[r²SCAN] orthorhombic Mg3PtZn (Pmmn): CIE L* = 90, CIELAB red-green coordinate a* = -1, CIELAB b* = 6, C*ab = 7
[r²SCAN] orthorhombic CuPdSe2 (Pmna): CIE L* = 69, CIELAB red-green coordinate a* = 1, CIELAB b* = 7, C*ab = 7
[r²SCAN] orthorhombic Sc3AlSi2 (Immm): CIE L* = 72, CIELAB red-green coordinate a* = 5, CIELAB b* = 0.00, C*ab = 5
[r²SCAN] monoclinic Ca2AlSn2 (C2/m): CIE L* = 76, CIELAB red-green coordinate a* = 1, CIELAB b* = -5, C*ab = 5
[r²SCAN] MgPt5Ge (P4/mmm): CIE L* = 82, CIELAB red-green coordinate a* = -1, CIELAB b* = -3, C*ab = 3
[r²SCAN] Ta4CoCu (P4/mcc): CIE L* = 80, CIELAB red-green coordinate a* = -3, CIELAB b* = 2, C*ab = 4
[r²SCAN] cubic ErH3: CIE L* = 69, CIELAB red-green coordinate a* = 2, CIELAB b* = 1, C*ab = 3
[r²SCAN] orthorhombic Ag3Au2Zn2 (Immm): CIE L* = 91, CIELAB red-green coordinate a* = -5, CIELAB b* = 12, C*ab = 13